Simulation summary

crystal, symmetry, system, theory, result
orthorhombic Cu2CdGeS2Se2, Fmm2, -, HSE06, calculated band gap 1.25 eV
Si2H7N3O2, P-1, -, HSE06+D3(BJ), calculated band gap 5.13 eV
triclinic Mg2PbGePAs3, P1, on the lattice of Mg2SnPbPAs3, r2SCAN, lowest optical phonon at the zone centre (negative if imaginary) 67.84 cm⁻¹
monoclinic NbWO5 (niobium tungsten oxide), C2/c, -, HSE06, electronic permittivity 6.03; refractive index 2.46; birefringence 0.366; reflectance below the gap 0.177; electronic polarisability 12.8 Å³ per formula unit